Br₄Cl₄Ga₂Mn (C2/m) by r2SCAN+U+rVV10 -> volume of the unit cell 617.8 Å³, number of atoms in the cell 22
MoNb₂O₁₀W (P4̄m2) by CHGNet 0.3.0 (machine-learned potential) -> volume of the unit cell (14 atoms) 210.3 Å³
silver aluminum sulfide (AgAlS₂) (Ama2) by DFT-r2SCAN -> volume of the conventional unit cell 681.3 Å³, number of atoms in the cell 32, volume per atom 21.29 Å³
Cl₆MoTl (P3̄1m) by r2SCAN+U+rVV10 -> unit cell volume 219.4 Å³, number of atoms in the cell 8, volume per atom 27.42 Å³
GeSiZr (Pm) by SevenNet-l3i5 (machine-learned potential) -> unit cell volume 106.2 Å³, number of atoms in the cell 6
Ag2CeN2 (P-3m1) by r2SCAN-L -> volume of the unit cell 76.69 Å³, number of formula units Z 1
AgAuLa (P6̄m2) by DFT-PBE -> conventional cell volume 74.51 Å³, number of formula units Z 1
Na₆S₇Sn₂ (C2/c) by PET-OMAD-S (machine-learned potential) -> cell volume 1464 Å³, number of formula units Z 4, volume per atom 24.39 Å³
Pb₇Si (P4̄m2) by SevenNet-0 (machine-learned potential) (remark: doubtful: it relaxed to a cell whose proportions differ from the given one's by over 8%) -> conventional cell volume (8 atoms) 323.4 Å³, volume per atom 40.43 Å³
Fe₄Sn₃Ti₃V₂ (P3̄m1) by DFT-r2SCAN -> cell volume V (12 atoms) 185.0 Å³
Pt₆SnSr₂ (C2/m) by DFT-PBEsol -> cell volume V (18 atoms) 351.3 Å³, volume per atom 19.52 Å³
AlCMg₂ (P3̄m1) by r2SCAN+rVV10 -> unit cell volume (8 atoms) 129.7 Å³
Cs₂F₆NaZn (Fm3̄m) by PET-MAD-S 1.6 (machine-learned potential) -> cell volume 654.5 Å³, number of formula units Z 4
Bi₂O₆Te (Ccce) by r2SCAN+D3(BJ)-ATM -> unit cell volume (36 atoms) 514.8 Å³
Cd₅OS₄ (I4̄m2) by r2SCAN+D3(BJ) -> volume of the unit cell (Z = 2) 456.1 Å³, volume per atom 22.80 Å³
AgBiCdSe3 (P3m1) by DFT-r2SCAN -> cell volume V (Z = 1) 146.8 Å³, volume per atom 24.47 Å³
Cu₃Ta (Pm3̄m) by DFT-HSE06 -> cell volume (4 atoms) 55.39 Å³, volume per atom 13.85 Å³
Al₃Ta₄ (P6/mmm) by DFT-r2SCAN -> volume of the unit cell (7 atoms) 115.8 Å³
Cl₆In₂KY (R3) by DFT (LDA) (remark: doubtful: it relaxed to a cell whose proportions differ from the given one's by over 8%) -> volume of the conventional unit cell (hexagonal axes) 859.2 Å³, number of atoms in the cell 30, volume per atom 28.64 Å³
Ba₄O₁₂SnZr₃ (P4/mmm) by DFT-PBEsol -> unit-cell volume (Z = 1) 289.3 Å³, volume per atom 14.46 Å³
potassium oxide (K₂O) (P4₂/mnm) by SevenNet-l3i5 (machine-learned potential) -> volume of the unit cell 161.2 Å³, number of formula units Z 2
SiTeY₂ (R3̄m) by DFT-r2SCAN -> cell volume (hexagonal axes) 331.1 Å³, number of formula units Z 3
Hf₁₂N₇Zr (R3̄) by DFT-r2SCAN -> unit-cell volume (hexagonal axes) 907.8 Å³, number of formula units Z 3
O₅SrTeZn (C2/c) by HISS -> cell volume (32 atoms) 429.6 Å³
AlB3P3As (Pm) by DFT-PBEsol -> unit cell volume 113.0 Å³, number of atoms in the cell 8
KLiO₆Ta₂ (R3) by SevenNet-l3i5+D3(BJ) (machine-learned potential) -> unit cell volume (hexagonal axes) 371.6 Å³, number of formula units Z 3
Ag₇Br₇Cl₂O₂Y₂ (P4/nmm) by DFT-r2SCAN -> unit-cell volume 884.0 Å³, number of formula units Z 2
rock-salt ScN (Fm-3m) by SCAN -> unit cell volume 90.65 Å³, number of formula units Z 4
C₅SiTa₆ (C2/m) by DFT-PBE -> cell volume (Z = 2) 291.9 Å³
CoFe₂Ni (P4/mmm) by EAM (force field) -> unit cell volume (Z = 1) 45.81 Å³
C₅Si₃W₂ (R3m) by OFR2 -> unit-cell volume (hexagonal axes) 340.3 Å³, number of formula units Z 3, volume per atom 11.34 Å³
InO₃Sb (R3m) by DFT-r2SCAN -> unit-cell volume (hexagonal axes) 237.4 Å³, number of atoms in the cell 15